Simulation summary

## Ga<sub>2</sub>S<sub>3</sub> (space group C2/m, #12)
r2SCAN+D3(BJ) results
conventional cell volume: 449.0 Å³
number of formula units Z: 4

## RbBrCl2 (space group R-3m)
DFT-PBEsol results
unit cell volume (hexagonal axes, 12 atoms): 353.2 Å³

## ScGaO3 (space group I-4m2)
DFT-r2SCAN results
unit-cell volume (Z = 2): 116.3 Å³

## Ga<sub>4</sub>GeSb<sub>2</sub>Te (space group I-42m, #121)
HSE06+D3 results
unit cell volume (Z = 2): 426.1 Å³

## Cd3HgSb4As2P2 (space group Cm)
DFT-HSE06 results
cell volume (24 atoms): 591.5 Å³

## Ca<sub>2</sub>TaPt<sub>4</sub>Si<sub>3</sub> (space group P-4m2, #115)
MS-B86bl results
cell volume (Z = 1): 180.5 Å³

## AuCuGa<sub>2</sub>Se<sub>4</sub> (space group I-4, #82)
DFT-r2SCAN results
unit cell volume (16 atoms): 370.2 Å³

## BaOs<sub>2</sub>O<sub>6</sub> (space group P-31m, #162)
DFT-r2SCAN results
unit cell volume: 137.0 Å³
number of atoms in the cell: 9

## Ti<sub>3</sub>Co<sub>2</sub>IrRh<sub>3</sub>Al<sub>3</sub> (space group Imm2, #44)
DFT-HSE06 results
cell volume: 319.8 Å³
number of formula units Z: 2
volume per atom: 13.32 Å³

## Ba<sub>4</sub>CoNi<sub>3</sub>Ga<sub>8</sub> (space group Cm, #8)
DFT-PBEsol results
unit cell volume (32 atoms): 674.5 Å³

## CsRbHfTe<sub>3</sub> (space group C2/c, #15)
r2SCAN+rVV10 results
unit cell volume (24 atoms): 1005 Å³
volume per atom: 41.86 Å³

## Cd<sub>3</sub>SeTe<sub>2</sub> (space group Imm2, #44)
DFT-PBE results
volume of the unit cell: 407.9 Å³
number of atoms in the cell: 12
volume per atom: 33.99 Å³

## Sn<sub>3</sub>Ge<sub>2</sub>C<sub>7</sub> (space group P3m1, #156)
PET-OMat-S (machine-learned potential) results
cell volume V: 162.5 Å³
number of atoms in the cell: 12
volume per atom: 13.55 Å³

## Mn<sub>3</sub>HgSTe<sub>3</sub> (space group P3m1, #156)
PET-OMat-S (machine-learned potential) results
cell volume V: 245.0 Å³
number of formula units Z: 1
volume per atom: 30.62 Å³

## Sc<sub>2</sub>MgSe<sub>4</sub> (space group R3m, #160)
SevenNet-l3i5 (machine-learned potential) results
volume of the conventional unit cell (hexagonal axes): 561.0 Å³
number of formula units Z: 3

## Pb<sub>2</sub>HgSe<sub>3</sub> (space group P-3m1, #164)
PW91 results
cell volume V: 167.3 Å³
number of atoms in the cell: 6

## Pr2Mn15Ga2 (space group R-3m)
DFT-PBE results
volume of the conventional unit cell (hexagonal axes): 796.9 Å³
number of formula units Z: 3
volume per atom: 13.98 Å³

## NiTi<sub>11</sub>O<sub>24</sub> (space group Cmmm, #65)
r2SCAN+U results
volume of the unit cell (Z = 2): 741.6 Å³

## mikasaite (Fe<sub>2</sub>(SO<sub>4</sub>)<sub>3</sub>)
r2SCAN+U results
volume of the conventional unit cell (hexagonal axes): 1320 Å³
number of atoms in the cell: 102
volume per atom: 12.94 Å³

## In<sub>3</sub>Al<sub>4</sub>P<sub>3</sub>As<sub>4</sub> (space group R3m, #160)
DFT-PBEsol results
cell volume V (hexagonal axes, 42 atoms): 1007 Å³

## Au<sub>2</sub>S<sub>3</sub> (space group Fdd2, #43)
RPBE results
unit cell volume (Z = 8): 903.0 Å³

## Mn<sub>2</sub>ZnAs<sub>2</sub> (space group P-3m1, #164)
DFT-r2SCAN results
unit cell volume: 100.5 Å³
number of atoms in the cell: 5

## ZrCo<sub>6</sub>Ge<sub>6</sub> (space group P6/mmm, #191)
DFT-PBE results
unit cell volume (Z = 1): 173.0 Å³

## MgAuAl<sub>4</sub> (space group C2/m, #12)
EAM (force field) results
cell volume (12 atoms): 209.7 Å³
volume per atom: 17.48 Å³

## BaMgGa<sub>2</sub>Si (space group Imm2, #44)
DFT-r2SCAN results
unit cell volume: 230.1 Å³
number of atoms in the cell: 10

## Mg<sub>2</sub>Ni<sub>2</sub>Sn (space group Immm, #71)
r2SCAN+rVV10 results
unit-cell volume (Z = 2): 163.8 Å³

## Gd<sub>2</sub>AuAs<sub>4</sub> (space group P-4m2, #115)
SevenNet-0 (machine-learned potential) results
volume of the conventional unit cell: 155.8 Å³
number of formula units Z: 1

## betaII-Li<sub>3</sub>VO<sub>4</sub>
DFT-r2SCAN results
cell volume V (16 atoms): 167.5 Å³

## YTe (space group P6<sub>3</sub>/mmc, #194)
PW91 results
conventional cell volume: 118.1 Å³
number of atoms in the cell: 4

## C10H10AuN2S8 (space group P-1)
r2SCAN+D3(BJ) results
volume of the conventional unit cell (Z = 2): 815.4 Å³

## argyrodite-type Ag<sub>7</sub>AsS<sub>6</sub>
r2SCAN+D4 results
unit cell volume: 1136 Å³
number of formula units Z: 4

## CSi3 (space group R3m)
GFN1-xTB (tight binding) results
unit-cell volume (hexagonal axes): 195.2 Å³
number of atoms in the cell: 12